First-principles data

With Boltzmann equation in PET-MAD, on a structure that the potential relaxed and DFT didn't, with Cd's mass set to 300, we obtain for Cd2Sn3O8 [C2/m] (temperature: 300, mass of: Cd, mass: 300.0) an average κL at room temperature (MLIP, BTE, one element's mass modified) of 5.67 W m-1 K-1, a maximum directional κ_lat at room temperature from the phonon BTE with an ML potential and an artificial mass for one element of 7.41 W m-1 K-1, a smallest principal value of the MLIP-based BTE lattice thermal conductivity tensor at room temperature with the mass of one element artificially altered of 3.92 W m-1 K-1, a κ_lat anisotropy (max/min) at room temperature from the phonon BTE using an ML potential, with mass substitution on one element of 1.89, an isotopically pure κ_lat at room temperature (orientational average, phonon BTE, machine-learned force field, mass substitution on one element) of 5.82 W m-1 K-1 and a mean frequency-normalised phonon broadening at room temperature from Boltzmann transport using an ML force field with one element's atomic mass artificially changed of 1.63 %.
Calculations on Al2AsGeNa [No. 156] (temperature: 300, mass of: Na, mass: 6.9) with Boltzmann equation in PET-MAD, on a structure that the potential relaxed and DFT didn't, with Na's mass set to 6.9 yield an average κL at room temperature (MLIP, BTE, one element's mass modified) of 5.55 W m-1 K-1, a maximum directional κ_lat at room temperature from the phonon BTE with an ML potential and an artificial mass for one element of 7.57 W m-1 K-1, a smallest principal value of the MLIP-based BTE lattice thermal conductivity tensor at room temperature with the mass of one element artificially altered of 1.50 W m-1 K-1, a κ_lat anisotropy (max/min) at room temperature from the phonon BTE using an ML potential, with mass substitution on one element of 5.06, an isotopically pure κ_lat at room temperature (orientational average, phonon BTE, machine-learned force field, mass substitution on one element) of 5.66 W m-1 K-1 and a mean frequency-normalised phonon broadening at room temperature from Boltzmann transport using an ML force field with one element's atomic mass artificially changed of 2.45 %.